{"compound": "Zn on an InAs(001) substrate", "method": "r²SCAN with HSE06 band edges", "remark": "this method failed a lab check: a barrier's change between two contacts on one III–V crystal; this method failed a lab check: a barrier's change between two nitrides or other such compounds on Si or Ge", "Schottky barrier height for electrons [eV]": -0.396, "Schottky barrier height for holes [eV]": 0.645}
{"compound": "Pd2As on an AlN(10-10) substrate", "method": "r²SCAN with HSE06 band edges", "remark": "this method failed its lab check", "Schottky barrier height for electrons [eV]": 3.21, "Schottky barrier height for holes [eV]": 2.40}
{"compound": "film of cubic SrHg(111) on quartz-type AlAsO4(0001)", "method": "r²SCAN+rVV10 with HSE06 band edges", "remark": "this method failed a lab check: a barrier's change between two metals on one substrate", "Schottky barrier height for electrons [eV]": 0.880, "Schottky barrier height for holes [eV]": 5.35}
{"compound": "Fd-3m ZrMo2(111) on Pnma SnSe(100)", "method": "r²SCAN+rVV10 with HSE06 band edges", "remark": "this method failed a lab check: a barrier's change between two metals on one substrate", "Schottky barrier height for electrons [eV]": 0.04, "Schottky barrier height for holes [eV]": 0.94}
{"compound": "film of cubic TiW(100) [bcc (100)] on monoclinic TiS3(10-1)", "method": "r²SCAN+rVV10 with HSE06 band edges", "remark": "this method failed a lab check: a barrier's change between two metals on one substrate", "Schottky barrier height for electrons [eV]": 0.19, "Schottky barrier height for holes [eV]": 0.90}
{"compound": "film of tetragonal ZrAl3(001) on α-CaF2(111)", "method": "r²SCAN+rVV10 with HSE06 band edges", "remark": "this method failed a lab check: a barrier's change between two metals on one substrate", "Schottky barrier height for electrons [eV]": 2.48, "Schottky barrier height for holes [eV]": 7.01}
{"compound": "film of orthorhombic MoP2(010) on TiO2(101) (I4_1/amd)", "method": "r²SCAN+rVV10 with HSE06 band edges", "remark": "this method failed a lab check: a barrier's change between two metals on one substrate", "Schottky barrier height for electrons [eV]": 0.174, "Schottky barrier height for holes [eV]": 3.42}
{"compound": "RhPb on a β-Ga2O3(100) substrate", "method": "r²SCAN with HSE06 band edges", "remark": "this method failed its lab check", "Schottky barrier height for electrons [eV]": 0.37, "Schottky barrier height for holes [eV]": 3.82}